[HSE06 with spin–orbit coupling] Ga₄As₃P [P4̄3m, cubic]: 900 K thermoelectric power (TEP) without doping = -469 uV/K
[r2SCAN meta-GGA] V₄Ni₅Rh₄ [I4/m, tetragonal]: plasma frequency = 2.26 eV, root mean square (RMS) electron velocity on the Fermi surface = 1.54 ×10⁵ m/s, ρ·λ = 16.6 ×10⁻¹⁶ Ω m², lowest Drude plasma frequency = 2.08 eV, largest principal value of ωp = 2.59 eV, ρ0λ along the best axis = 12.2 ×10⁻¹⁶ Ω m²
[r2SCAN meta-GGA] Heusler Ru₂TaGa: interband ε2 at 0.5 eV = 7.0, interband ε2 at 0.75 eV = 6.8, interband ε2 at 1 eV = 6.9, interband ε2 at 1.25 eV = 11, interband ε2 at 1.5 eV = 17, interband ε2 at 2 eV = 19
[r2SCAN meta-GGA] CoGaIO6 [P-31c]: CBM effective mass = 0.43 mₑ
[r2SCAN+rVV10] BaAl₂Te₄ [P4/nbm, tetragonal]: average phonon frequency of the Ba atoms = 74 1/cm, average phonon frequency of the Al atoms = 279 1/cm, average phonon frequency of the Te atoms = 97 1/cm
[HSE06 hybrid DFT] Ti3MoNi2 [P4/mmm]: electronic DOS in a window of about ±0.2 eV centered on the Fermi energy = 0.695 states/eV per atom
[DFT (PBEsol)] Sc₄AlSeS₂ [P2/m, monoclinic]: lowest optical-branch frequency at the BZ center (negative for an imaginary mode) = 107.5 1/cm
[HSE06 hybrid DFT] AgNiSe₂ [R3̄m, rhombohedral]: calculated band-gap energy = 0.00 eV
[r2SCAN meta-GGA] Y₆SnS₅ [C2/m, monoclinic]: spectral reflectance R(λ) at 450 nm = 32 %, spectral reflectance R(λ) at 550 nm = 30 %, spectral reflectance R(λ) at 633 nm = 27 %, spectral reflectance R(λ) at 650 nm = 27 %
[r2SCAN meta-GGA] TaVB₃ [Cmcm, orthorhombic]: plasma frequency = 4.82 eV, root mean square (RMS) electron velocity on the Fermi surface = 4.73 ×10⁵ m/s, ρ·λ = 10.9 ×10⁻¹⁶ Ω m², lowest Drude plasma frequency = 4.29 eV, largest principal value of ωp = 5.26 eV, ρ0λ along the best axis = 9.13 ×10⁻¹⁶ Ω m²
[r2SCAN meta-GGA] Ti₆O [P3̄1m, trigonal]: C_abs/V of a small sphere in water (400–700 nm) = 13 μm²/μm³, C_abs/V of a small sphere in water (700–1350 nm) = 3.9 μm²/μm³
[r2SCAN meta-GGA] HfSn [P2₁3, cubic], (111) surface plane, outermost layer Hf, subsurface 3 Sn and, on the other side, outermost layer Sn, subsurface 3 Hf: mean surface energy γ = 1.43 J/m², mean surface stress (fxx + fyy)/2 (tension positive) = 1.6 N/m
[HSE06 hybrid DFT] Ag₂In₂GeS₆ [Cc, monoclinic]: ε∞ = 5.61, refractive index = 2.37, birefringence Δn = 0.076, optical reflectivity at photon energies below Eg = 0.165, high-frequency polarizability α∞ = 37.6 Å³ per formula unit
[HSE06 with spin–orbit coupling] BaTiOF₄ [Pbcm, orthorhombic], electrons in the conduction band: thermopower at 300 K for a doping level of 1e+18 cm⁻³ = -752 uV/K, thermopower at 300 K for a doping level of 1e+19 cm⁻³ = -554 uV/K, thermopower at 300 K for a doping level of 1e+20 cm⁻³ = -355 uV/K, thermopower at 300 K for a doping level of 1e+21 cm⁻³ = -149 uV/K
[r2SCAN+rVV10] Bi₂In₃O₄F₇ [P2/c, monoclinic]: ΔHf = -2.34 eV atom⁻¹
[r2SCAN meta-GGA] BaAgGe2 [Cmcm]: average interband ε₂ between 800 and 2500 nm = 12
[r2SCAN meta-GGA] CuTa₂(P₂O₇)₃ [P2₁/c, monoclinic]: magnetic moment on the copper atom = 0.78 Bohr magnetons
[MACE-MPA-0 (machine-learned potential)] Mg₆S₅Se [P3̄m1, trigonal]: lowest optical-branch frequency at the BZ center (negative for an imaginary mode) = 63.57 1/cm
[r2SCAN meta-GGA] La2CuN2F2 [I4/mmm], at 600 K (remark: metallic, and in good metals electrons carry most of the heat; the lattice part leaves out scattering by electrons, so may be too high): lattice contribution to the thermal conductivity = 2.7 W/(m K), isotopically pure lattice thermal conductivity = 2.7 W/(m K), κph with boundary scattering for 100 nm grains = 2.3 W/(m K), phonon thermal diffusivity = 1.0 mm²/s, isochoric volumetric heat capacity = 2.69 MJ/(m³ K), anharmonic phonon line width in % of frequency (heat-capacity-weighted average) = 7.1
[r2SCAN meta-GGA] L12 VAl3 [Pm-3m]: cell volume per atom = 15.0 Å3/atom
[DFT-LDA] TaMnRuGa [F-43m], (110) surface, 6.4 Å film (remark: doubtful: it includes the strain energy of another functional's geometry): surface energy σ = 2.65 J/m²
[GFN1-xTB (tight binding)] Be₄Te₃Se [Amm2, orthorhombic], +3% biaxial (010) strain at constant perpendicular cell length: E_strain = 21.98 meV per atom, average in-plane stress (tensile positive) = 5.138 GPa
[r2SCAN meta-GGA] Ca₂ZnO₃ [Cmc2₁, orthorhombic]: ΔHf = -2.59 eV atom⁻¹
[r2SCAN with spin–orbit coupling] rhombohedral CsGeBr₃ [R3m, rhombohedral]: intrinsic conductivity normalised by the relaxation time τ at 600 K = 2.3e-05 ×10¹⁸ per Ω m s, intrinsic conductivity normalised by the relaxation time τ at 900 K = 0.0022 ×10¹⁸ per Ω m s